formula & symmetry & method & magnetic moment per atom [μB/atom] \\
\hline
Bi2SnTe4 & R-3m & HSE06+D3 & 0.00 \\
LaLu$_3$S$_6$ (lanthanum lutetium sulfide) & P2$_1$/m & HSE06 hybrid DFT & 0.00 \\